Computed values

hafnium tin oxide (HfSn2O6) [P-31m, trigonal] by LDA → lowest optical phonon at the zone centre (negative if imaginary) 84.37 cm⁻¹
MgGeN2 [I-42d] by vdW-DF → lowest optical phonon at the zone centre (negative if imaginary) 234.1 cm⁻¹
Zn2Hg2S3Se [P3m1, trigonal] by PET-OMat-S (machine-learned potential) → lowest optical phonon at the zone centre (negative if imaginary) 24.36 cm⁻¹
MgTiZn [P4/nmm] by MACE-MPA-0 (machine-learned potential) (remark: doubtful: it relaxed to a cell whose proportions differ from the given one's by over 8%) → lowest optical phonon at the zone centre (negative if imaginary) 94.09 cm⁻¹
AsSeCl [C2/m, monoclinic], under 3 GPa by PET-MAD-S 1.6+D3(BJ) (machine-learned potential) → lowest optical phonon at the zone centre (negative if imaginary) 59.34 cm⁻¹
hafnium tin platinum selenide (HfSnPtSe6) [R3, rhombohedral] by HSE06+D3(BJ) → lowest optical phonon at the zone centre (negative if imaginary) 23.07 cm⁻¹
intermetallic BaRhZn2 [R3m, rhombohedral] by GGA-PBEsol → lowest optical phonon at the zone centre (negative if imaginary) 41.66 cm⁻¹, resistivity from phonons at 300 K (in the basal plane) 31.60 μΩ cm, resistivity from phonons at 300 K (along c) 100.7 μΩ cm, electron-phonon coupling constant λ 0.454, electrons' mean free path at 300 K 5.714 nm
aluminum yttrium oxide (AlYO3) [P21/m, monoclinic] by B3LYP → lowest optical phonon at the zone centre (negative if imaginary) -221.7 cm⁻¹
ilmenite LN, (11-20)-plane biaxial strain: -2% by HSE → lowest optical phonon at the zone centre (negative if imaginary) 174.8 cm⁻¹
intermetallic VIrCoSn [F-43m, cubic] by SevenNet-0 (machine-learned potential) → lowest optical phonon at the zone centre (negative if imaginary) -35.07 cm⁻¹
BaSrPdSi [R3m] by PET-OMat-S (machine-learned potential) → lowest optical phonon at the zone centre (negative if imaginary) 55.75 cm⁻¹
GeB2ZrS3O3 [P1, triclinic] by r²SCAN → lowest optical phonon at the zone centre (negative if imaginary) 63.16 cm⁻¹, mean electronic relative permittivity 4.996, long-wavelength refractive index (mean over directions) 2.235
SrCd2Sn2 [I4/mmm] by MACE-MPA-0 (machine-learned potential) → lowest optical phonon at the zone centre (negative if imaginary) -25.44 cm⁻¹
L12 Pd3Sn [Pm-3m], +1% biaxial strain in the (110) plane by r²SCAN → lowest optical phonon at the zone centre (negative if imaginary) 98.61 cm⁻¹
cubic TiS2 [Fd-3m], +4.5% shear strain between [110] and [001] by GFN1-xTB (tight binding) → lowest optical phonon at the zone centre (negative if imaginary) -28.33 cm⁻¹
CaAuZn3 [I4mm] by SOGGA11 → lowest optical phonon at the zone centre (negative if imaginary) 43.94 cm⁻¹